Ga5Sb3N5As3 (#6) was studied in DFT-PBEsol, where its volume of the unit cell (16 atoms) equals 266.2 Å³.
Within SevenNet-0 (machine-learned potential), SrCaPt2O6 (C2/m) is found to have a volume of the unit cell (40 atoms) of 493.1 Å³ and a volume per atom of 12.33 Å³.
AlBNAs (#25) was studied in DFT (r2SCAN), where its volume of the unit cell (Z = 1) equals 48.59 Å³.
HAlO2 (R3m) was studied in DFT (r2SCAN), where its volume of the unit cell (hexagonal axes, Z = 3) equals 93.77 Å³.
CsKZrF6 (P312) was studied in PET-MAD-S 1.6 (machine-learned potential), where its volume of the unit cell (9 atoms) equals 207.6 Å³.
Co3Ir (#166) was studied in PET-OMat-S (machine-learned potential), where its volume of the unit cell (hexagonal axes, 12 atoms) equals 145.4 Å³.
Within PET-OMat-S (machine-learned potential), C54 titanium disilicide (#70) is found to have a volume of the unit cell of 339.4 Å³ and a number of atoms in the cell of 24.
Within r²SCAN+rVV10, GeRu2O7 (P-1) is found to have a volume of the unit cell (20 atoms) of 203.0 Å³ and a volume per atom of 10.15 Å³.
K3OAt (#221) was studied in r²SCAN+rVV10, where its volume of the unit cell equals 148.9 Å³, its number of atoms in the cell equals 5 and its volume per atom equals 29.79 Å³.
Sr3TeO6 (R-3) was studied in DFT-PBEsol, where its volume of the unit cell (hexagonal axes, 30 atoms) equals 445.8 Å³.
Ni3Co5 (#65) was studied in MACE-MPA-0 (machine-learned potential), where its volume of the unit cell (16 atoms) equals 175.2 Å³.
Ag4Se3 (#141) was studied in hybrid DFT (HSE06), where its volume of the unit cell (Z = 4) equals 796.9 Å³.